Calculations on RaZnCm2S5 (space group I4/mcm) with r2SCAN yield a volume of the unit cell (36 atoms) of 844.6 Å³.
With HSE06, we obtain for orthorhombic Ti5In3 (space group Cmmm) a unit cell volume of 296.3 Å³ and a number of atoms in the cell of 16.
Calculations on beta-GaS with PET-MAD (a learned potential that was trained on r²SCAN), at its own relaxed structure and not DFT's yield a unit-cell volume (Z = 4) of 177.4 Å³.
With r²SCAN+D3(BJ), we obtain for triclinic C6H12Te2 (space group P-1) a unit cell volume of 459.9 Å³ and a number of atoms in the cell of 40.
With PBEsol, we obtain for α″-Fe8N a unit cell volume (18 atoms) of 191.1 Å³ and a volume per atom of 10.62 Å³.
Calculations on tetragonal Ti2VNi (space group P4/mmm) with r²SCAN+rVV10 yield a unit cell volume (4 atoms) of 55.92 Å³ and a volume per atom of 13.98 Å³.
With PBEsol, we obtain for hexagonal AuSn (space group P6/mmm) a unit cell volume of 141.8 Å³ and a number of formula units Z of 3.
Calculations on tetragonal Pb5CdSe3S3 (space group P4/mmm) with rev-vdW-DF2 yield a unit cell volume of 324.5 Å³, a number of atoms in the cell of 12 and a volume per atom of 27.04 Å³.
With r²SCAN+D3(BJ), we obtain for trigonal Ca2YS3 (space group P-3m1) a volume of the conventional unit cell (6 atoms) of 131.0 Å³.
Calculations on orthorhombic InVO4 (space group Cmcm) with r²SCAN0 yield a cell volume (Z = 4) of 319.0 Å³.
Calculations on hexagonal NbSnS2Se2 (space group P-6m2) with HSE06+D3(BJ) yield a volume of the conventional unit cell (6 atoms) of 123.8 Å³.
Calculations on Zr4BN3 (space group Pm-3m) with r2SCAN yield a unit-cell volume of 100.9 Å³ and a number of formula units Z of 1.
With r²SCAN+rVV10, we obtain for trigonal SnSb4Te7 (space group P-3m1) a unit cell volume (12 atoms) of 391.1 Å³.
With PBEsol, we obtain for rhombohedral NiAl (space group R-3m) a unit cell volume (hexagonal axes) of 70.38 Å³ and a number of atoms in the cell of 6.
With r²SCAN+rVV10, we obtain for Ag2SiTe3 (space group Imm2) a volume of the conventional unit cell of 359.3 Å³ and a number of atoms in the cell of 12.
With MACE-MPA-0 (machine-learned potential), we obtain for Rb2CuVCl6 (space group P-3m1) a unit cell volume (10 atoms) of 266.4 Å³.
Calculations on hexagonal PdCu2Sn2 (space group P-6m2) with AM05 yield a unit-cell volume (5 atoms) of 87.95 Å³.
With r2SCAN, we obtain for orthorhombic ZrFe4Si2 (space group Pnnm) a conventional cell volume (14 atoms) of 188.0 Å³ and a volume per atom of 13.43 Å³.
Calculations on tetragonal ZnCoMn2O4 (space group P-42m) with r²SCAN+U yield a unit cell volume of 100.2 Å³, a number of atoms in the cell of 8 and a volume per atom of 12.53 Å³.
Calculations on cubic WRu2Zn (space group Fm-3m) with LAK yield a unit cell volume (Z = 4) of 231.8 Å³ and a volume per atom of 14.48 Å³.
Calculations on cubic Pb4C3Ge (space group P-43m) with PBE yield a unit cell volume (8 atoms) of 178.4 Å³.
Calculations on tetragonal In3GaN4 (space group P-4m2) with PBEsol yield a unit cell volume of 115.1 Å³ and a number of formula units Z of 1.
With PET-OMAD-S (machine-learned potential), we obtain for cubic Ag3Rh (space group Pm-3m) a cell volume V (4 atoms) of 63.19 Å³.
Calculations on monoclinic Ga6S2Se2Te5 (space group C2/m) with r²SCAN+D3(BJ) yield a unit-cell volume of 779.4 Å³, a number of atoms in the cell of 30 and a volume per atom of 25.98 Å³.